Computed values

formula, symmetry, system, functional, lowest zone-center optical phonon frequency (negative if imaginary) [1/cm]
tetragonal GaPSe4, "P-42c, no. 112", at 0.5 GPa, r²SCAN+D3(BJ), 48.65